Q: What does GGA-PBEsol give for Pd4AuSnAs2 (space group Immm) (remark: doubtful: the cell and its end members may not have kept one structure)?
A: The E_mix (ref. Au5SnAs2 and Pd5SnAs2, both Immm) is -0.378 meV atom⁻¹.